Computed values

* Eu₂FeH₆ [No. 225]: r2SCAN+U, with Eu²⁺ and U = 5 eV r2SCAN+U energy of the lowest unoccupied 4f state 10.0 eV, uppermost filled 4f level position calculated with r2SCAN + Hubbard U -0.3 eV
* CaEu(CO₃)₂ [No. 11]: r2SCAN+U, with Eu²⁺ and U = 5 eV r2SCAN+U energy of the lowest unoccupied 4f state 12.4 eV, uppermost filled 4f level position calculated with r2SCAN + Hubbard U 1.6 eV